Simulation summary

ordered LiIn0.5Al0.5Se2 (No. 82) was studied in the RPA on formation and cohesion (on r2SCAN's orbitals), where its cohesive energy in the random-phase approximation equals 3.43 eV/atom.
Within the RPA on formation and cohesion (on r2SCAN's orbitals), Li6Si2O7 (No. 113) is found to have a cohesive energy in the random-phase approximation of 4.98 eV/atom and a RPA-calculated E_form of -2.66 eV/atom.